| crystal | theory | remark | r2SCAN E$_{act}$ for surface dissociation of H$_2$ (gas-phase initial state) [eV] | H$_2$ dissociated-state energy with the fragments next to each other (r2SCAN meta-GGA) [eV] | r2SCAN saddle-point energy for H$_2$ dissociation [eV] |
|---|---|---|---|---|---|
| (110)-oriented cubic gallium(III) antimonide surface | r2SCAN | on (110), next to Ga and Sb | 1.045 | 0.11 | 1.05 |